Y$_{6}$Ga$_{2}$S$_{3}$ in C2/m, monoclinic | DFT-r2SCAN | average partial charge on yttrium by Bader partitioning: 1.53 e | average partial charge on gallium by Bader partitioning: -2.11 e | average partial charge on sulfur by Bader partitioning: -1.66 e